{"compound": "Pt1 S1 Se1", "system": "sheet", "method": "GGA-PBE", "calculated lowest direct bandgap [eV]": 1.637}
{"compound": "antifluorite Rb2S", "system": "P = 2 GPa", "method": "HSE06 hybrid DFT", "calculated lowest direct bandgap [eV]": 3.833}
{"compound": "PbHgO2", "space_group": "R-3m", "method": "vdW-DF-C09", "calculated lowest direct bandgap [eV]": 1.688}
{"compound": "tetragonal Hg1 Na2 O2", "space_group": "I4/mmm, #139", "system": "(001) plane strained biaxially by -1.5%", "method": "HSE06@PBE", "calculated lowest direct bandgap [eV]": 3.159}